DFT results

Crystal, Space group, Theory, Result
Ca2IrZnC, P4/mmm, DFT (PBEsol), cell volume V (5 atoms) 96.99 Å³
BaPtGa₃, I4mm, DFT (PBEsol), unit cell volume (Z = 2) 212.6 Å³
HgPbCl₆, R-3, DFT (r2SCAN), "volume of the unit cell (hexagonal axes, Z = 3) 642.8 Å³"
BaCdAsF, P4/nmm, rev-vdW-DF2, unit-cell volume (8 atoms) 191.6 Å³
LuMg₂Rh₂, I4/mmm, DFT (r2SCAN), volume of the conventional unit cell (10 atoms) 174.8 Å³
Bi2NiMnO6, C2/c, r²SCAN+U, unit cell volume 469.6 Å³; number of atoms in the cell 40
(AsH₃)(H₂S)₇(As₄S₄)₄, P1, r²SCAN+rVV10, volume of the conventional unit cell (57 atoms) 1194 Å³
Hf₃ZrO₈, P1, DFT (PBEsol), volume of the unit cell 132.8 Å³; number of formula units Z 1
MnCoPtZn, F-43m, DFT (r2SCAN), volume of the unit cell 216.6 Å³; number of atoms in the cell 16; volume per atom 13.54 Å³
Co2VGa, Fm-3m, rVV10, unit cell volume 193.9 Å³; number of formula units Z 4
Ni5FeCo4, P4/mmm, DFT (r2SCAN), conventional cell volume 109.9 Å³; number of atoms in the cell 10; volume per atom 10.99 Å³
B2 IrAl, Pm-3m, rev-vdW-DF2, unit cell volume 27.12 Å³; number of formula units Z 1
Ti₆Cu₄In₅Pb, Amm2, HISS, volume of the conventional unit cell 552.6 Å³; number of formula units Z 2
TiNbCu4Al2, Pmm2, DFT (PBEsol), unit cell volume (Z = 1) 109.6 Å³
zinc-blende InSb, F-43m, DFT (LDA), volume of the conventional unit cell 269.6 Å³; number of atoms in the cell 8; volume per atom 33.70 Å³
Mo₃Ni, Pm-3m, DFT (PBE), unit cell volume 58.39 Å³; number of atoms in the cell 4
4H-silicon carbide, -, MACE-MPA-0 (machine-learned potential), cell volume (Z = 4) 84.64 Å³; volume per atom 10.58 Å³
Au₃Cu, P6₃/mmc, DFT (PBEsol), volume of the conventional unit cell (Z = 2) 125.6 Å³; volume per atom 15.70 Å³
cubic CsSnBr3, Pm-3m, DFT (LDA), unit cell volume 183.5 Å³; number of atoms in the cell 5
Ni₂Cu₃, C2/m, hybrid DFT (HSE06), unit cell volume (10 atoms) 112.6 Å³
Hf₂TaVSi₄, Pmm2, DFT (r2SCAN), unit cell volume (Z = 1) 126.5 Å³
K₂CeGa₆, R-3m, DFT (r2SCAN), unit cell volume (hexagonal axes) 702.8 Å³; number of atoms in the cell 27; volume per atom 26.03 Å³
In4BP5, R3m, hybrid DFT (HSE06), unit cell volume (hexagonal axes) 687.3 Å³; number of formula units Z 3
vacancy-ordered double perovskite rubidium hexabromostannate, -, SevenNet-0 (machine-learned potential), cell volume (Z = 4) 1321 Å³; volume per atom 36.70 Å³
EuZn₂P₂, P-3m1, revPBE+D3, unit cell volume 92.70 Å³; number of atoms in the cell 5
Hf2TiO6, P212121, hybrid DFT (HSE06), conventional cell volume (Z = 4) 400.7 Å³
CsRbAu₂F₈, Imm2, DFT (r2SCAN), cell volume 432.8 Å³; number of atoms in the cell 24
Fe4AsP, P4mm, SevenNet-0 (machine-learned potential), volume of the unit cell (6 atoms) 72.15 Å³
Ga₇P₅As₂, R3m, GAM, cell volume (hexagonal axes) 920.8 Å³; number of formula units Z 3; volume per atom 21.92 Å³
Nb2AsP, Cm, DFT (PBEsol), unit cell volume 392.6 Å³; number of formula units Z 6
Ca(OH)2, C2/c, DFT (r2SCAN), conventional cell volume 386.8 Å³; number of formula units Z 8; volume per atom 9.670 Å³
Ga2Sc4N3P3, P3m1, DFT (r2SCAN), unit-cell volume 215.6 Å³; number of formula units Z 1